Calculated properties

Within r2SCAN + spin-orbit coupling, Cu2ZrSe3 (C2/m) (remark: The undoped crystal's own electrons and holes change the coefficient by 10 μV/K or more up to 10¹⁸ per cm³ at 600 K and up to 10¹⁹ at 900 K, and the second set's often at heavier doping and lower temperature too. Those values, of which some even have their sign reversed, hang on the gap, and on giving electrons and holes the same relaxation time. r2SCAN usually makes a gap too narrow) is found to have a smallest eigenvalue of the σ/τ tensor at zero doping and 300 K of 2.6e-05 ×10¹⁸ per Ω m s, a smallest eigenvalue of the σ/τ tensor at zero doping and 600 K of 0.0098 ×10¹⁸ per Ω m s and a smallest eigenvalue of the σ/τ tensor at zero doping and 900 K of 0.094 ×10¹⁸ per Ω m s.
Within r2SCAN meta-GGA, SrTiF6·2H2O (P21/c) is found to have a nearest-neighbour bond length d(O–H) of 0.97 Å, a nearest-neighbour bond length d(H–F) of 1.75 Å, a nearest-neighbour bond length d(Ti–F) of 1.86 Å and a nearest-neighbour bond length d(Sr–F) of 2.45 Å.
Within r2SCAN meta-GGA, Sc4Rh2Ir (R-3m) is found to have a plasma frequency ω_p of 3.60 eV, a Fermi velocity v_F (rms) of 3.74 ×10⁵ m/s, an interconnect figure of merit ρλ of 15.2 ×10⁻¹⁶ Ω m², a ħω_p,min of 3.48 eV, a maximum plasma energy ħω_p of 3.82 eV and a ρ × λ (best axis) of 13.5 ×10⁻¹⁶ Ω m².
Within r2SCAN meta-GGA, Er2Mo3Si4 (P21/c) is found to have an Im ε_inter at ħω = 0.5 eV of 69, an Im ε_inter at ħω = 0.75 eV of 36, an Im ε_inter at ħω = 1 eV of 31, an Im ε_inter at ħω = 1.25 eV of 28, an Im ε_inter at ħω = 1.5 eV of 22 and an Im ε_inter at ħω = 2 eV of 19.
NaZnSeH (R-3m) was studied in PET-OMAD-S (machine-learned potential) (remark: without LO-TO splitting), where its maximum zone-center phonon frequency (no LO-TO splitting) equals 1603 1/cm.
CH3Br (Cmc21) was studied in HSE06 hybrid DFT, where its computed direct gap E_g^dir equals 6.03 eV and its computed band gap with SOC equals 5.86 eV.
Within r2SCAN with HSE06 band edges, interstitial Cu in chalcopyrite CuGaSe2 (I-42d) (in the growth that favours it most) is found to have an E_f(q = +1, E_F = E_VBM) of 0.74 eV, an E_f(q = 0, E_F = E_VBM) of 2.08 eV and an E_f(q = -1, E_F = E_VBM) of 3.95 eV.
Within r2SCAN meta-GGA, Y3Se2S (P-3m1) is found to have a K_0 of 88 GPa.
Interstitial O in Mg5CdO6 (C2/m) was studied in r2SCAN with HSE06 band edges (remark: further charges may be stable), where its acceptor ionization energy (0/-) equals 3.37 eV, its (0/-) thermodynamic transition level below the conduction band edge equals 1.18 eV, its (-/2-) thermodynamic transition level above the valence band edge equals 3.83 eV and its (-/2-) thermodynamic transition level below the conduction band edge equals 0.73 eV.
LiGe3SbTe5 (R3m) was studied in HSE06 hybrid DFT, where its computed direct gap E_g^dir equals 1.07 eV, its computed band gap with SOC equals 0.66 eV and its computed min. direct gap (incl. SOC) equals 0.75 eV.
AlB2-type CrB2 (P6/mmm) was studied in r2SCAN meta-GGA, where its magnetization M equals 0.00 μB/atom.
Within r2SCAN+rVV10, Na2LiNpCl8 (P2/m) is found to have an electron effective mass m* of 20.00 mₑ.